Calculated properties

cubic Laves phase SmRh2 by vdW-DF3-opt2 (remark: 4f moments left out) -> net magnetic moment 0.00 μB per formula unit
CoPdNi4 (space group No. 10) by DFT-r2SCAN (remark: doubtful: the cells may be in different spin or electronic states, so their differences needn't come from the stated change; another spin order may be lower) -> total magnetic moment per formula unit 5.43 μB
Li3Ru2CuSi2 (space group R-3m) by DFT-PBEsol -> magnetic moment 0.00 μB per formula unit
LuCuS2 (space group No. 156) by DFT-r2SCAN -> total spin moment 0.00 μB/formula unit
Tl4TiTe4 (space group No. 14) by r2SCAN+rVV10 -> M_tot 0.00 μB per formula unit
LuOs2AlC (space group No. 63) by DFT-r2SCAN -> total magnetization per formula unit 0.23 μ_B
Hf2CrIr (space group No. 123) by WC -> M_tot 0.95 μB per formula unit
Rb2Na2ZnP2 (space group R-3m) by DFT-r2SCAN -> magnetic moment per formula unit 0.00 μB